Computed values

When NaInBi (P4/nmm) is calculated with r²SCAN+rVV10, the net magnetic moment is 0.00 μB per formula unit.

When ScTaCN (P4/mmm) is calculated with r2SCAN, the net magnetic moment is 0.00 μB per formula unit.

When Fe4CoPd2Ni (I4/mmm) is calculated with r2SCAN (remark: another spin order may be lower), the net magnetic moment is 15.18 μB per formula unit.

We ran r²SCAN+rVV10 on KRhUSe3 (Cmcm) and found that its net magnetic moment is 0.00 μB per formula unit.